Calculated properties

Fe1 V2 (P-3m1) by SevenNet-l3i5 (machine-learned potential) → volume of the conventional unit cell 36.97 Å³, number of atoms in the cell 3
C2 Pb1 Si1 (I-42d) by DFT (PBE) → volume of the conventional unit cell 224.2 Å³, number of formula units Z 4